Calculations on Ni₆SnSb (P6̄m2, No. 187) with SevenNet-l3i5 (machine-learned potential) yield a lowest optical phonon frequency at Γ (imaginary shown as negative) of 87.05 1/cm.
With GGA-PBEsol, we obtain for PdAgZn₂ (Fm3̄m, No. 225) a lowest optical phonon frequency at Γ (imaginary shown as negative) of 123.0 1/cm, an electron-phonon coupling strength λ of 0.360 and an electron mean free path (EMFP) at 300 K of 13.29 nm.
Calculations on delta-Sb₂Te (+1% biaxial strain parallel to (0001)) with r²SCAN+D3(BJ) yield a lowest optical phonon frequency at Γ (imaginary shown as negative) of 24.60 1/cm.
Calculations on Sn₅ZnS₃Se₃ (R3, No. 146) with MACE-MPA-0 (machine-learned potential) yield a lowest optical phonon frequency at Γ (imaginary shown as negative) of -45.45 1/cm.
With HSE06 hybrid DFT, we obtain for Co2AgAl (P3m1) (remark: doubtful: the run may have ended in a false, metastable or unconverged electronic or spin state) a lowest optical phonon frequency at Γ (imaginary shown as negative) of -257.1 1/cm.
Calculations on CsKAuP (Ama2) (on the lattice of RbKAuP) with r2SCAN meta-GGA yield a lowest optical phonon frequency at Γ (imaginary shown as negative) of 47.08 1/cm.
With BEEF-vdW, we obtain for L12 ScRh₃ (with the lattice vectors of TaRh₃) a lowest optical phonon frequency at Γ (imaginary shown as negative) of 161.5 1/cm.
With GGA-PBEsol, we obtain for wurtzite-derived ZnSiN₂ (+1% biaxial strain parallel to (001)) a lowest optical phonon frequency at Γ (imaginary shown as negative) of 139.4 1/cm, an ε_∞ (isotropic average) of 5.224 and a long-wavelength refractive index n_∞ averaged over polarisation directions of 2.286. When ZnSiN2 (Pna21) is measured, the refractive index is 2.18 (film, at 676.4 nm, in the basal plane, TM guided mode, assumed to be n_y).